DFT results

hexagonal Co3ZrB2 (space group P6/mmm) / r2SCAN meta-GGA / net magnetic moment 0.19 μB/formula unit
monoclinic SnMg2GeP4 (space group Pc) / r2SCAN meta-GGA / total spin moment per formula unit 0.00 μB
Ba2VF8 (space group C2/m) / r2SCAN+U / net magnetic moment 1.00 μB/formula unit
tetragonal Sc2La2O (space group P4/mmm) / r2SCAN meta-GGA / net magnetic moment 0.00 μB per formula unit
tetragonal TiHf2O6 (space group P42/mnm) / r2SCAN0 / total magnetic moment 0.00 μB/formula unit
rhombohedral IO3 (iodine trioxide) (space group R-3) / r2SCAN+rVV10 / magnetic moment per formula unit 0.00 μB
Li3MgPt2 (space group Pmm2) / r2SCAN+rVV10 / magnetic moment 0.00 μB per formula unit
orthorhombic Rh5Cr (space group Cmmm) / r2SCAN meta-GGA / magnetic moment 0.76 μB/formula unit